DFT results

Compound	Symmetry	Functional	Result
L21 Co<sub>2</sub>GeZn	-	MACE-MPA-0 (machine-learned potential)	cell volume (16 atoms) 189.9 Å³
AcCa<sub>2</sub>P<sub>2</sub>	I4/mmm	r2SCAN meta-GGA	cell volume 557.2 Å³; number of atoms in the cell 20
InLi<sub>2</sub>Na<sub>3</sub>O<sub>4</sub>	C2	HSE06 hybrid DFT	cell volume (20 atoms) 283.1 Å³
CsSn7Se8S6	P-3	r²SCAN+rVV10	cell volume 774.2 Å³; number of formula units Z 1